Computed values

| Crystal | Space group | Functional | Site moments without 4f moments (Er) [μB] | Site moments without 4f moments (Fe) [μB] |
|---|---|---|---|---|
| ErFe4Al8 | I4/mmm | DFT (r2SCAN) | -0.11 | 1.98 |